Computed values

| Crystal | Space group | Theory | Electronic DOS at the Fermi energy [per eV per atom] |
|---|---|---|---|
| Ba3Au4Ge4 | Immm | r²SCAN | 0.50 |
| IrPdIn$_2$ | Fm-3m | r²SCAN | 0.47 |
| ZrTa$_2$Ga$_4$ | I4/mmm | r²SCAN | 0.21 |
| Nb$_2$Au | P4/nmm | r²SCAN | 0.77 |
| Y$_3$Cu$_3$Ga | C2/m | r²SCAN | 0.74 |
| Li4Sr2PbSn | Pmm2 | r²SCAN | 0.084 |
| La$_4$NiAg$_3$ | P4/mmm | r²SCAN | 0.92 |
| CaLa$_3$Cu$_4$ | P4/mmm | r²SCAN | 0.79 |